| Crystal | Symmetry | Functional | Result |
|---|---|---|---|
| KTP-type RbTiO(PO4) | - | r²SCAN | electron m* (∥ c) 3.6 m_0; m_e*[010] 7.8 m_0; m_e*[100] 22 m_0 |
| EuGa2As2O7 | R32 | r²SCAN | m_e* (∥ ab) 1.2 m_0; electron m* (∥ c) 27 m_0 |
| K2CrOF5 | Cmcm | r²SCAN+U | m_e*[100] 48 m_0 |
| CuCrZrS4 | P2/m | r²SCAN | conduction-band effective mass along the [101] axis 0.26 m_0; m_e*[010] 0.27 m_0; electron effective mass along an axis tilted 2 degrees from [10−1] 32 m_0 |
| olivine-type CaYGaO4 | Pnma | r²SCAN | m_e*[010] 0.44 m_0; m_e*[100] 0.47 m_0; electron m* (∥ c) 0.48 m_0 |
| CoCd4Po5 | I-4 | r²SCAN+rVV10 | m_e* (∥ ab) 0.083 m_0; electron m* (∥ c) 0.091 m_0 |
| Rb3TeSe | P-6 | r²SCAN+rVV10 | electron m* (∥ c) 0.12 m_0 |
| C13H14F3NO3 | P21 | r²SCAN+rVV10 | m_e*[010] 7.6 m_0; effective electron mass at 13° to the c direction 29 m_0 |
| FeVF6 | R-3 | r²SCAN+U | m_e* (∥ ab) 3.7 m_0; electron m* (∥ c) 3.0 m_0 |
| SnOF2 | Pca21 | r²SCAN+rVV10 | electron m* (∥ c) 0.37 m_0; m_e*[100] 0.39 m_0; m_e*[010] 0.67 m_0 |
| CrVO4-type TiPO4 | - | r²SCAN+U | m_e*[100] 4.1 m_0; m_e*[010] 4.2 m_0; electron m* (∥ c) 9.7 m_0 |
| AuAlTe2 | Cc | r²SCAN+rVV10 | electron effective mass at 2° from the normal to the ab plane 0.22 m_0; m_e*[010] 0.92 m_0; effective mass of electrons at an angle of 2° to the crystallographic a axis 0.96 m_0 |